monoclinic InAl₂As₂Sb [Cm] by PET-OMAD-S (machine-learned potential) => volume of the conventional unit cell (Z = 2) 317.9 Å³, volume per atom 26.49 Å³
cadmoselite (CdSe) by HSE06+D3 => cell volume V (Z = 2) 110.9 Å³
tetragonal CaCu₂SnSe₄ [I4̄] by r2SCAN meta-GGA => unit cell volume (16 atoms) 414.6 Å³, volume per atom 25.91 Å³
InGaY2N4 [R3m] by MS0 => unit cell volume (hexagonal axes) 381.5 Å³, number of formula units Z 3
tetragonal BeSiSb₂ [I4̄2d] by DFT (PBEsol) => volume of the conventional unit cell 386.0 Å³, number of atoms in the cell 16, volume per atom 24.13 Å³
rhombohedral Cu₃SbS₃ [R3c] by DFT (PBEsol) => unit cell volume (hexagonal axes, Z = 6) 754.2 Å³
orthorhombic CoPbH₃ [Cmcm] by DFT-LDA => conventional cell volume 208.1 Å³, number of atoms in the cell 20
orthorhombic CdSiAsP [I2₁2₁2₁] by MACE-MPA-0 (machine-learned potential) => unit cell volume 371.3 Å³, number of atoms in the cell 16, volume per atom 23.21 Å³
PbCd2NpO6 [R3] by r²SCAN+U => cell volume (hexagonal axes, 30 atoms) 453.3 Å³
triclinic Ca₃Cu₂Mn₃O₁₂ [P1] by r²SCAN+U => unit cell volume (20 atoms) 232.8 Å³
trigonal GaB₃N₃P [P3m1] by r2SCAN meta-GGA => unit-cell volume 69.76 Å³, number of formula units Z 1, volume per atom 8.720 Å³
trigonal PbHgTe₂ [P3m1] by PET-MAD-S 1.6+D3(BJ) (machine-learned potential) => cell volume V 305.8 Å³, number of atoms in the cell 8
tetragonal Hg₄CdSe₅ [I4̄m2] by r²SCAN+rVV10 => unit-cell volume 577.6 Å³, number of atoms in the cell 20, volume per atom 28.88 Å³
cubic Yb₃SnO [Pm3̄m] by DFT (PBEsol) (remark: doubtful) => unit cell volume 101.1 Å³, number of formula units Z 1
tetragonal TiTa [P4/nmm] by EAM (force field) => unit-cell volume (Z = 2) 71.72 Å³
EuPd5 [Cmmm] by DFT (PBEsol) => unit cell volume 212.0 Å³, number of formula units Z 2